[r²SCAN] cubic Ba₆SnO₈ in Fm-3m: me* = 0.43 m₀
[r²SCAN] hexagonal SrMg₆In₄ in P-6m2: ratio of absorption cross-section to particle volume for a small sphere suspended in water at wavelengths of 400 to 700 nm = 9.6 μm²/μm³, ratio of absorption cross-section to particle volume for a small sphere suspended in water at wavelengths of 700 to 1350 nm = 4.0 μm²/μm³